mBEEF predicts that ordered Ba0.5Sr1.5MgP2 [Cm, monoclinic] has a unit cell volume of 558.6 Å³, a number of atoms in the cell of 20 and a volume per atom of 27.93 Å³.
r²SCAN predicts that calcium magnesium antimonide (CaMgSb) [I4/mmm, tetragonal] has a cell volume of 320.5 Å³ and a number of atoms in the cell of 12.
PET-OMAD-S+D3(BJ) (machine-learned potential) predicts that MgHgZn2TeSe3 [P1, triclinic] has a volume of the unit cell of 202.2 Å³ and a number of formula units Z of 1.
PBEsol gives intermetallic CoAu2Cu3Sn6 [P3m1, trigonal] a unit cell volume (12 atoms) of 229.9 Å³.
HISS+SOC gives rhodium zinc boride (Rh2ZnB2) [I4/mmm, tetragonal] a volume of the unit cell of 106.9 Å³ and a number of formula units Z of 2.
r2SCAN+D3(BJ) gives Sc2O2BrI [P4mm, tetragonal] a volume of the conventional unit cell of 116.6 Å³ and a number of formula units Z of 1.
PBE predicts that HfSiO4 [Cmmm, orthorhombic] has a unit-cell volume (12 atoms) of 125.9 Å³.
PBE gives antiperovskite Mn3GaC a conventional cell volume of 55.14 Å³ and a number of formula units Z of 1.
BLYP gives antiperovskite Ni3ZnN a cell volume (5 atoms) of 55.37 Å³.
vdW-DF2 gives C15 CaIr2 a volume of the unit cell (Z = 8) of 472.2 Å³.
r²SCAN predicts that intermetallic TiWIrAl [F-43m, cubic] has a volume of the conventional unit cell (16 atoms) of 235.8 Å³.
r2SCAN+rVV10 gives cesium cadmium telluride (Cs2Cd3Te4) [Ibam, orthorhombic] a unit cell volume (36 atoms) of 1370 Å³.
r2SCAN+rVV10 predicts that scandium tungsten telluride (Sc2WTe5) [C2/m, monoclinic] has a cell volume V of 910.1 Å³, a number of formula units Z of 4 and a volume per atom of 28.44 Å³.
r²SCAN gives Ba3CuIn2 [C2/c] a volume of the unit cell (24 atoms) of 920.6 Å³.
r2SCAN+rVV10 gives rubidium gallium chloride (Rb3GaCl6) [Cmc21, orthorhombic] a cell volume of 1280 Å³, a number of formula units Z of 4 and a volume per atom of 32.00 Å³.
r²SCAN gives H8Si9C4O15F6 [P1] a conventional cell volume of 559.4 Å³ and a number of atoms in the cell of 42.
PBEsol predicts that barium lead titanium oxide (Ba2PbTi3O9) [Cmm2, orthorhombic] has a unit cell volume (30 atoms) of 381.2 Å³ and a volume per atom of 12.71 Å³.
PBE+D3(BJ) gives BiSbSTe2 [R3m, rhombohedral] a cell volume (hexagonal axes, 15 atoms) of 443.0 Å³.
rev-vdW-DF2 gives AlSI [C2/m, monoclinic] a cell volume (Z = 4) of 353.8 Å³.
HSE06 gives ordered Si2.5Ge1.5C [Cm, monoclinic] a volume of the conventional unit cell (20 atoms) of 320.5 Å³ and a volume per atom of 16.02 Å³.
r²SCAN gives intermetallic CuPdNi2Al2 [Amm2, orthorhombic] a unit-cell volume (12 atoms) of 148.5 Å³ and a volume per atom of 12.38 Å³.
r2SCAN+rVV10 predicts that potassium copper scandium telluride (KCuSc2Te4) [Cmcm, orthorhombic] has a volume of the unit cell of 898.9 Å³ and a number of formula units Z of 4.
MACE-MPA-0 (machine-learned potential) gives Ba4ZrTiSn2O12 [I4/mmm] a cell volume of 576.6 Å³, a number of formula units Z of 2 and a volume per atom of 14.41 Å³.
r2SCAN+rVV10 gives Bi2Po3 [R-3m, rhombohedral] a cell volume (hexagonal axes, Z = 3) of 552.0 Å³ and a volume per atom of 36.80 Å³.